Compound; Space group; System; Functional; Remark; Result
sodium manganese pyrophosphate; P-1; substitutional Cd on the Na site (5-fold site), 1 in 8; r²SCAN+rVV10; doubtful: it includes the strain energy of another functional's geometry; substitution energy E_sub 3.70 eV
α-AgSbS2; C2/c; holes; r²SCAN with spin–orbit coupling; -; "peak relaxation-time-normalized power factor at 300 K 18 ×10¹⁰ W/(m K² s); peak relaxation-time-normalized power factor at 600 K 32 ×10¹⁰ W/(m K² s); peak relaxation-time-normalized power factor at 900 K 37 ×10¹⁰ W/(m K² s)"
YHfRh; Imma; -; r²SCAN; -; "electronic density of states N(EF) with SO coupling 0.79 per eV per atom; cohesive energy with SOC 5.71 eV/atom"
La3AgSiSe7; P63; substitutional Zr on the La site, in the growth that favours it most; r²SCAN with HSE06 band edges; -; "E_f(q = +1, EF = E_VBM) 0.08 eV; E_f(q = 0, EF = E_VBM) 1.79 eV; E_f(q = -1, EF = E_VBM) 4.21 eV"
ordered In0.5Al0.5P; Pmm2; -; PET-OMAD-S (machine-learned potential); -; atomic volume 22.8 Å^3/atom
TiNbCr; Imma; -; r²SCAN; -; "Ti 3d contribution to N(EF) in states per eV per Ti atom 1.21; Nb 4d contribution to N(EF) in states per eV per Nb atom 0.59; Cr 3d contribution to N(EF) in states per eV per Cr atom 0.76"
Ba2S3; I41md; -; r²SCAN and r²SCAN+rVV10; -; "refractive index n⊥ for polarisation normal to c 2.232; refractive index for light polarized along the c axis 2.174"
ordered crystalline IGZO; -; neutral O monovacancy (on the site with bonds of Ga 1.89, Ga 1.89, Zn 2.00, Zn 2.34 Å), q = 0; RPA+ on r²SCAN's orbitals; this method missed its lab check; E_f (μ = 1/2 E(O2), free molecule) 4.87 eV
CdZn5; P-62m; -; BEEF-vdW; -; atomic volume 17.2 Å^3/atom
Mn2AuN(11-20) slab; R-3m; 4.3 Å film; HSE06; -; net spin moment 1.98 μ_B/atom
CaNd3Te4; R-3m; -; r²SCAN; -; "intermediate principal plasma energy normalized to the largest 1; solar absorptivity of a planar surface 62 %; T_vis (daylight, 200 nm thick film) 3 %; −ε′/ε″ (555 nm) 0.00; reflectance (555 nm) 15 %; reflectivity difference ΔR between polarisations at λ = 555 nm 6 points"
ZnIn2Te3S; P1; -; r²SCAN+rVV10; -; "electron effective mass me* at 11° to [1−1−1] 0.16 m₀; electron effective mass me* at 14° to [101] 0.18 m₀; electron effective mass me* at 15° to [11−1] 0.33 m₀"
ScTiTa2B8(001) slab; Pmmm; -; r²SCAN; -; WF 3.72 eV
Cd3PtGa3Ge2; P-62m; at 9 GPa; PBEsol; doubtful; density of states N(E) averaged over approximately EF ± 0.2 eV 0.388 states/eV per atom
La10Si8O3; P6/mmm; neutral Si monovacancy, site 6k at 0.22 0 0.5, Si-rich; r²SCAN; -; unrelaxed formation energy E_f 2.41 eV
CuCr3(PO4)4; Pm; -; r²SCAN+U; -; net spin moment 0.38 μ_B/atom